r²SCAN predicts that YBaCuFeO$_{5}$ [P4mm] (+1% [001] uniaxial strain) (remark: not the ground state) has a mean atomic volume of 13.0 Å³ per atom.
r²SCAN predicts that interstitial Au diffusion in wurtzite GaN (singly positive) (remark: this method missed its lab check) has a hopping barrier within the (0 0 1) plane of 1.09 eV.
HSE gives Ti$_{3}$PdAl$_{2}$ (100) [Cmmm] (t$_{film}$ = 3.8 Å) a theoretical band gap E$_{g}$ of 0.00 eV.
GGA-PBEsol gives Na$_{2}$Ca$_{2}$(SO$_{4}$)$_{3}$ [I2$_{1}$3] a magnetization M of 0.00 μ_B/atom.
HSEsol predicts that InAl$_{3}$Ga$_{2}$N$_{6}$ [Cm] ((001)-plane biaxial strain: -3%) has a theoretical E$_{g}$ (direct) of 3.844 eV.
RPBE gives the (041) surface of LaCu4Si2 [Cmmm] a DFT-RPBE adsorption energy E$_{ad}$ of molecularly adsorbed N$_{2}$ of -0.13 eV.
HSEsol gives Ca$_{2}$Cu$_{2}$AsSb [Amm2] a mean atomic volume of 21.2 Å³ per atom.
r2SCAN+SOC predicts that free holes in Pt$_{5}$InAs [P4/mmm] (remark: The undoped crystal's own electrons and holes change the coefficient by 10 μV/K or more up to 10²⁰ per cm³ at 300 K, up to 10²¹ at 600 K and up to 10²¹ at 900 K, and the second set's often at heavier doping and lower temperature too. Those values, of which some even have their sign reversed, hang on the overlap, and on giving electrons and holes the same relaxation time. r2SCAN can close a real gap. HSE06 gives these bands no gap) has a thermoelectric power (TEP) at 900 K with doping of 1e+18 per cubic centimetre of -9 μV/K, a thermoelectric power (TEP) at 900 K with doping of 1e+19 per cubic centimetre of -9 μV/K, a thermoelectric power (TEP) at 900 K with doping of 1e+20 per cubic centimetre of -7 μV/K and a thermoelectric power (TEP) at 900 K with doping of 1e+21 per cubic centimetre of 5 μV/K.
r²SCAN gives Zr$_{5}$AgSn$_{3}$ [P6$_{3}$/mcm] a phonon free energy F$_{ph}$(50 K) of 24 meV/atom, a phonon free energy F$_{ph}$(100 K) of 19 meV/atom, a phonon free energy F$_{ph}$(200 K) of -4 meV/atom, a phonon free energy F$_{ph}$(298 K) of -38 meV/atom, a phonon free energy F$_{ph}$(600 K) of -187 meV/atom and a phonon free energy F$_{ph}$(1000 K) of -445 meV/atom.
r²SCAN gives Ta$_{3}$Tc (111) [P4/nmm] a workfunction of 4.33 eV.
r2SCAN+U gives Ba$_{2}$CeMoO$_{6}$ [I4/m] a theoretical lowest direct bandgap of 1.22 eV.
r²SCAN predicts that Al$_{4}$N$_{3}$As [R$\bar{3}$m] has an electronic density of states near the Fermi level (within about 0.2 eV) of 0.131 states/eV per atom.
r²SCAN gives Ba$_{4}$Ti$_{11}$O$_{26}$ [P1] an electron effective mass for density of states calculations of 11 m_0, a 300 K effective density of conduction-band states N$_{C}$ of 9.4e+20 cm⁻³, an energy separation to the next conduction band of 0.04 eV, a hole effective mass m$_{p}$* of 10 m_0, a m$_{h}$* (DOS) of 9.6 m_0 and a VB effective density of states at 300 K of 7.4e+20 cm⁻³.
r2SCAN with HSE06 band edges predicts that a vacancy on the Li sublattice in LiZn(CO$_{3}$)(OH) [Pmn2$_{1}$] (remark: further charges may be stable) has an acceptor ionization energy (0/-) of 1.91 eV and an acceptor level (0/-) below E$_{c}$ of 4.01 eV.
r2SCAN+rVV10 predicts that a film of V$_{3}$B$_{2}$(100) (P4/mbm) on Pd$_{2}$Ge(10$\bar{1}$1) (P$\bar{6}$2m) has a work of separation per unit area of 4.15 J m-2, a shortest nearest-neighbor distance across the interface of 2.11 Å and a contact potential difference Φ(V$_{3}$B$_{2}$) − Φ(Pd$_{2}$Ge) of -0.897 eV.
r²SCAN predicts that Ni6CuAl5 [Immm] has a stiffness matrix element C$_{44}$ of 138 GPa, a stiffness matrix element C$_{55}$ of 24.1 GPa and a stiffness matrix element C$_{66}$ of 138 GPa.